Calculated properties

At the r²SCAN level, RhCoSe4 (P2/m) shows a volume of the unit cell (6 atoms) of 110.9 Å³.
At the PBE+D3 level, ZnKCO3F (P-6m2) shows a volume of the unit cell of 90.23 Å³ and a number of atoms in the cell of 7.
At the r²SCAN level, BiScO3 (bismuth scandate) (P21/c) shows a volume of the unit cell of 280.0 Å³ and a number of atoms in the cell of 20.
At the GGA-PBEsol level, NiCo3Fe (P21/m) shows a volume of the unit cell of 105.8 Å³, a number of formula units Z of 2 and a volume per atom of 10.58 Å³.
At the PET-MAD-S 1.6 (machine-learned potential) level, Au10ZnAgSb2 (I4/mmm) shows a volume of the unit cell (Z = 2) of 549.1 Å³ and a volume per atom of 19.61 Å³.
At the r²SCAN level, Al2Ga2BP5 (Cm) shows a volume of the unit cell of 368.6 Å³ and a number of atoms in the cell of 20.
According to DFT-LDA, Na3Li(SO4)2·6H2O (R3c) has a volume of the unit cell (hexagonal axes) of 1697 Å³, a number of formula units Z of 6 and a volume per atom of 8.840 Å³.
According to r²SCAN, La2Ir4Sb3As (P-4m2) has a volume of the unit cell of 210.9 Å³ and a number of atoms in the cell of 10.